La2YScO in P4/mmm / r²SCAN+rVV10 / quadrupole coupling size (O): 1.41 MHz / highest NQR line (O): 0.424 MHz
BaCu(CO₃)F₂ in Pbcm, No. 57 / DFT (r2SCAN) / quadrupole coupling size (Cu): 81.6 MHz / highest NQR line (Cu): 40.9 MHz / field gradient Vzz (C): 3.01 ×10²¹ V/m² / field gradient's asymmetry (C): 0.23 / field gradient Vzz (F): 7.86 ×10²¹ V/m² / field gradient's asymmetry (F): 0.24
Ga₂AsS₄ in P4/nnc, No. 126 / DFT (r2SCAN) / quadrupole coupling size (S): 11.2 MHz / highest NQR line (S): 5.69 MHz
SrRuCuGe₂ in I4̄m2, No. 119 / DFT (r2SCAN) / quadrupole coupling size (Ru): 63.4 MHz / highest NQR line (Ru): 19.0 MHz / field gradient Vzz (Cu): 2.33 ×10²¹ V/m² / field gradient's asymmetry (Cu): 0.00 / quadrupole coupling size (Cu): 12.4 MHz / highest NQR line (Cu): 6.20 MHz